formula; space group; case; method; remark; result
CaBr2Cl2; P-1, #2; -; DFT-PBEsol; -; "directionally averaged hole effective mass (harmonic mean) 1.762 m_e; shear modulus (VRH average) 5.80 GPa; Hill-averaged Young's modulus 15.10 GPa; maximum phonon frequency at Γ (simulation cell) 300.7 cm^-1; energy relative to the composition-weighted average of CaCl4 and CaBr4 in their P-1 forms -11.41 meV per atom; Poisson's ratio (Voigt–Reuss–Hill average) 0.303"
Cs2H2SSe; P-1, #2; pressurized to 1.5 GPa; AM05; -; directionally averaged hole effective mass (harmonic mean) 0.801 m_e
Cr2Br7Cl; Cm; -; DFT-r2SCAN; doubtful; directionally averaged hole effective mass (harmonic mean) 1.256 m_e
Li6SrF8; R-3, #148; -; DFT (LDA); doubtful; directionally averaged hole effective mass (harmonic mean) 4.325 m_e
C2N2Te2Se; Pnma, #62; pressurized to 1 GPa; r²SCAN+D4+SOC; -; directionally averaged hole effective mass (harmonic mean) 0.666 m_e
CsH2I; Pmmn, #59; -; DFT (LDA); doubtful; directionally averaged hole effective mass (harmonic mean) 1.223 m_e
Al7P2BiSb4; R3m, #160; -; DFT-r2SCAN; doubtful: the gap is so narrow that the bands may be inverted; directionally averaged hole effective mass (harmonic mean) 0.204 m_e
titanite-type CaGe2O5; C2/c; -2.4% biaxial strain in the (100) plane; DFT-PBEsol; -; "directionally averaged hole effective mass (harmonic mean) 2.479 m_e; strain energy per atom 14.35 meV per atom; mean in-plane stress (negative in compression) -8.308 GPa"
Sr4BrCl3I4; P1, #1; -; DFT (LDA); -; directionally averaged hole effective mass (harmonic mean) 0.980 m_e
ordered Zr0.5Ti0.5Br4; P2, #3; -; r²SCAN-L; doubtful; directionally averaged hole effective mass (harmonic mean) 2.313 m_e
C8H16N2O8S2; P-1, #2; -; r²SCAN+D3(BJ); doubtful; directionally averaged hole effective mass (harmonic mean) 6.730 m_e
ScGa2AlN4; Pm; at 4 GPa; DFT-r2SCAN; doubtful; directionally averaged hole effective mass (harmonic mean) 1.120 m_e